Simulation summary

r2SCAN gives intermetallic Zr₆ZnBi₂ (space group P-62m) a unit cell volume (Z = 1) of 204.8 Å³ and a volume per atom of 22.75 Å³.